{"compound": "Y2HfO5", "space_group": "Cmcm", "method": "DFT-HSE06", "magnetic moment per formula unit [μB]": 0.00}
{"compound": "hexagonal Rb3Bi", "method": "r²SCAN+rVV10", "magnetic moment per formula unit [μB]": 0.00}
{"compound": "CeSeCl", "space_group": "P4/nmm", "method": "DFT-HSE06", "remark": "another spin order may be lower", "magnetic moment per formula unit [μB]": 1.00}
{"compound": "delta-molybdenum mononitride", "space_group": "P63mc", "method": "DFT-r2SCAN", "magnetic moment per formula unit [μB]": 0.00}
{"compound": "NaBi4Mg2O4F9", "space_group": "Cc", "method": "DFT-HSE06", "magnetic moment per formula unit [μB]": 0.00}
{"compound": "Mg(BrO3)2 (magnesium bromate)", "space_group": "P21", "method": "DFT-r2SCAN", "magnetic moment per formula unit [μB]": 0.00}
{"compound": "TlAu2InTe4", "space_group": "I222", "method": "DFT-r2SCAN", "magnetic moment per formula unit [μB]": 0.00}
{"compound": "Fe2CoSi", "space_group": "I-4m2", "method": "DFT-PBEsol", "remark": "another spin order may be lower", "magnetic moment per formula unit [μB]": 4.88}